hybrid DFT (HSE06) run on TiSnO3 (P-31c), carriers: holes finished: minimum same-k energy spacing between the topmost valence band and the next near the valence band maximum in HSE06 = 0.64 eV